First-principles data

## PdAs2 (Pa-3, no. 205)
SevenNet-0 (machine-learned potential) results
volume of the unit cell: 226.5 Å³
number of atoms in the cell: 12